We ran r²SCAN on Ti6NbIr5 [Cmmm] and found that its states at the Fermi level per eV per atom of its element (Ti 3d) is 0.52, its states at the Fermi level per eV per atom of its element (Nb 4d) is 0.22 and its states at the Fermi level per eV per atom of its element (Ir 5d) is 0.35.
When LaCrN2 [Cmce] is calculated with r²SCAN, the states at the Fermi level per eV per atom of its element (La 5d) is 0.25, the states at the Fermi level per eV per atom of its element (La 4f) is 0.082, the states at the Fermi level per eV per atom of its element (Cr 3d) is 0.81 and the states at the Fermi level per eV per atom of its element (N 2p) is 0.15.
When Ga4AlBP4Sb2 [Cm] (in the Ga4AlBAs4Sb2 lattice) is calculated with HSEsol, the calculated smallest direct gap is 1.121 eV and the hole mass (harmonic mean over directions) is 0.171 m_e.
We ran r2SCAN+U on NaYVWO6 [P21] and found that its volume is 11.4 Å³ per atom.
We ran HSE on a missing Ba atom (V_{Ba}) in BaPdTeO6 [P312] and found that its transition level above valence band (-1/-2) is 0.76 eV and its transition level below conduction band (-1/-2) is 2.56 eV.
When ordered HgSe0.125Te0.875 [P-4m2] is calculated with GGA-PBEsol (remark: metallic, and in good metals electrons carry most of the heat; the lattice part leaves out scattering by electrons, so may be too high), the lowest optical phonon at the zone centre (negative if imaginary) is 16.78 cm⁻¹, the mean lattice thermal conductivity at 300 K is 1.039 W/(m K), the lattice thermal conductivity across the c axis at 300 K is 0.957 W/(m K), the lattice thermal conductivity along the c axis at 300 K is 1.203 W/(m K) and the mean lattice thermal conductivity at 300 K with a single isotope of each element is 1.041 W/(m K).
We ran r²SCAN on Sc2(SeO3)3 [P63/m] and found that its nearest neighbours (Se–O) is 1.68 Å and its nearest neighbours (Sc–O) is 2.02 Å.
We ran r2SCAN+U on Ca16Cr15WO48 [P-1] and found that its shear modulus is 105 GPa and its Young's modulus is 266 GPa.
We ran r²SCAN on BaCaPd2Al4 [Amm2] and found that its states at the Fermi level is 0.36 per eV per atom.
When Ca2AgZnF8 [P-1] is calculated with r²SCAN, the elastic constant (C24) is -16.4 GPa, the elastic constant (C25) is 1.6 GPa, the elastic constant (C26) is -8.0 GPa, the elastic constant (C34) is -12.2 GPa, the elastic constant (C35) is -1.8 GPa and the elastic constant (C36) is -4.2 GPa.
When ordered InI0.2Br0.8 [C2/m] is calculated with r2SCAN+rVV10, the mean Bader charge (In) is 0.67 e, the mean Bader charge (I) is -0.59 e and the mean Bader charge (Br) is -0.69 e.
We ran r²SCAN on the (001) surface of Sr4AgTa3O12 [P21/c] (remark: perhaps lowered by a distortion) and found that its surface energy is 0.66 J/m².